non-crystalline SiH (atomic ratio Si:H = 58:42, density 1.839 g/cm³) by r2SCAN+rVV10 (remark: a learned potential made the glass) => E 55.703 GPa, mean coordination number ⟨r⟩ 3.990, bond length (mean) 2.339 angstrom, formation energy per atom 0.169 eV atom⁻¹, pressure (−Tr(σ)/3) 1.378 GPa
melt-quenched amorphous C12H38Si50 (mass density 1.749 g cm⁻³) by r2SCAN+rVV10 (remark: a learned potential made the glass) => E 52.724 GPa, mean coordination number ⟨r⟩ 3.959, bond length (mean) 2.298 angstrom, formation energy per atom 0.112 eV atom⁻¹, pressure (−Tr(σ)/3) -0.891 GPa